Computed values

VMoN (space group P31m)
functional: PBEsol+DMFT
electronic heat capacity coefficient γ: 6.903 mJ/(mol K²)